Simulation summary

formula & symmetry & method & remark & magnetic moment per formula unit [μB] \\
\hline
Pu₆In₂C & No. 225 & r2SCAN & - & 34.27 \\
Ti6GaSb & Amm2 & r2SCAN & - & 0.00 \\
La₄Fe₃O₁₂ & No. 5 & r²SCAN+U & - & 10.00 \\
NiPt & R-3m & r2SCAN & - & 1.09 \\
LaLuAu₄Cd₂ & No. 123 & r2SCAN & - & 0.00 \\
Ba₂RuAlO₆ & No. 225 & HSE06 & not the ground state & 3.0 \\
Pd₃Au₇ & No. 174 & r2SCAN & - & 0.00 \\
CoAg₄Cu₃ & No. 6 & HSE06 & - & 0.00 \\
BiVP₂Br₂ & No. 6 & HSEsol & another spin order may be lower & 0.81 \\
TiMn6P4 & P-6m2 & PBE & another spin order may be lower & 7.27 \\
CdTcBr₆ & No. 149 & r²SCAN+rVV10 & - & 0.00 \\
Eu₂Ir₃Pb₅ & No. 36 & PBE+U & another spin order may be lower & 14.17 \\
LaPr₃Co₈Sb₈ & No. 123 & r2SCAN & 4f moments left out; the magnetic order is undecided & 0.00 \\
Co4Ir & Imma & r2SCAN & - & 8.38 \\
La₃Nb₈O₂₄ & No. 12 & r²SCAN+rVV10 & - & 0.00 \\
CsY3Al4Te2 & P-6m2 & r2SCAN & - & 0.00 \\
Ra₂Pd₂PtTl & No. 8 & r2SCAN & - & 0.00 \\
scheelite-type UGeO₄ & - & HSE06 & other calculations of this phase find no net moment & 2.00 \\
Na2ZnGeS4 & I-4 & r²SCAN+rVV10 & - & 0.00 \\
LiFeF₆ & No. 148 & PBEsol & other calculations of this phase find no net moment & 3.00 \\
WCoP & No. 62 & r2SCAN & - & 0.00 \\
C₁₀H₈Cl₂CoN₂ & No. 2 & r²SCAN+rVV10 & - & 3.00 \\
ThCr2Si2-type SrPd₂Sb₂ & - & r²SCAN+rVV10 & - & 0.00 \\
DyAlB4 & Pbam & r2SCAN & 4f moments left out & 0.00 \\
UNi₂As₂ & No. 129 & r2SCAN & - & 0.00 \\
tristrontium tungstate & No. 14 & r²SCANh & - & 0.00 \\
Y₃Ir₃SiP₂ & No. 189 & r2SCAN & - & 0.00 \\
Cs₅Nb₂S₄Cl₉ & No. 71 & PBE & - & 0.00 \\
Zr₃NbNi₂ & No. 227 & PBE & - & 0.00 \\
Bi₂NiGaO₆ & No. 99 & r²SCAN+U & - & 0.00 \\
Sc₂HfZn₃ & No. 123 & r2SCAN & - & 0.49 \\
Mn3CoPtNi & P4mm & LDA & another spin order may be lower & 13.12 \\